crystal	symmetry	functional	conventional cell volume (Z = 2) [Å³]
Fe₂CdSiP	I4mm, No. 107	HSE	132.7